monoclinic ordered MgGeP₁.₅As₀.₅ (space group C2, no. 5) / HISS / conventional cell volume 357.5 Å³ / number of atoms in the cell 16
orthorhombic rubidium lutetium chloride (RbLuCl₄) (space group Pbcn, no. 60) / r2SCAN+rVV10 / conventional cell volume (24 atoms) 812.2 Å³
tetragonal Sc₂MgRh₂ intermetallic (space group P4/mbm, no. 127) / DFT (r2SCAN) / conventional cell volume 180.5 Å³ / number of atoms in the cell 10 / volume per atom 18.05 Å³
monoclinic actinium yttrium thallium telluride (Ac₂YTl₃Te₆) (space group C2/m, no. 12) / DFT (PBEsol) / conventional cell volume (24 atoms) 877.5 Å³ / volume per atom 36.56 Å³
hexagonal cobalt silicide (Co₂Si) (space group P6₃/mmc, no. 194) / DFT (r2SCAN) / conventional cell volume (6 atoms) 62.07 Å³
tetragonal barium copper oxide (BaCuO₂) (space group P4/nmm, no. 129) / BEEF-vdW (remark: doubtful) / conventional cell volume 123.5 Å³ / number of atoms in the cell 8
monoclinic lutetium yttrium tantalum oxide (LuYTa₂O₈) (space group P2, no. 3) / DFT (PBEsol) / conventional cell volume 142.0 Å³ / number of atoms in the cell 12
cubic Li₂AgSn intermetallic (space group F-43m, no. 216) / DFT (PBEsol) / conventional cell volume 272.3 Å³ / number of formula units Z 4 / volume per atom 17.02 Å³
tetragonal lithium strontium phosphide (LiSrP) (space group P4/nmm, no. 129) / DFT (r2SCAN) / conventional cell volume 130.5 Å³ / number of formula units Z 2 / volume per atom 21.75 Å³
cubic ScPtZnIn intermetallic (space group F-43m, no. 216) / DFT (r2SCAN) / conventional cell volume 280.6 Å³ / number of atoms in the cell 16 / volume per atom 17.54 Å³
molybdomenite (PbSeO₃) / DFT (r2SCAN) / conventional cell volume (Z = 2) 159.8 Å³
trigonal tantalum niobium nitride (Ta₂NbN₃) (space group P3, no. 143) / SevenNet-0 (machine-learned potential) / conventional cell volume 139.2 Å³ / number of formula units Z 2
millerite (NiS) (space group R3m, no. 160) / DFT (PBE) / conventional cell volume (hexagonal axes, Z = 9) 249.5 Å³ / volume per atom 13.86 Å³
ScBiO3 (space group C2/m) / hybrid DFT (HSE06) / conventional cell volume (Z = 4) 286.7 Å³
Rb2Mg2BiSb (space group P4mm) / rev-vdW-DF2 / conventional cell volume (6 atoms) 207.2 Å³
cubic yttrium gallium fluoride (YGaF₆) (space group Fm-3m, no. 225) / DFT (LDA) / conventional cell volume (Z = 4) 514.9 Å³ / volume per atom 16.09 Å³
tetragonal HfTi₃Ir₂Al₁₆ intermetallic (space group I4mm, no. 107) / DFT (r2SCAN) / conventional cell volume 711.9 Å³ / number of formula units Z 2 / volume per atom 16.18 Å³
fcc Ag / rMS-RPBEl / conventional cell volume (4 atoms) 69.10 Å³
CsLuTe2 (space group P63/mmc) / PET-OMat-S (machine-learned potential) / conventional cell volume (8 atoms) 310.6 Å³
CoSe (space group Fm-3m) / DFT (r2SCAN) / conventional cell volume 118.5 Å³ / number of formula units Z 4
monoclinic ZrVSe₂Te₂ (space group P2/m, no. 10) / rVV10 / conventional cell volume 157.9 Å³ / number of formula units Z 1 / volume per atom 26.32 Å³
ScTaFe4Al2 (space group P4/mmm) / DFT (r2SCAN) / conventional cell volume 111.7 Å³ / number of atoms in the cell 8
cubic NpZn₃ intermetallic (space group Pm-3m, no. 221) / DFT (r2SCAN) (remark: not the ground state) / conventional cell volume 77.49 Å³ / number of formula units Z 1
tetragonal Ba₄Sb₂O (space group I4mm, no. 107) / LC-ωPBE / conventional cell volume 504.0 Å³ / number of formula units Z 2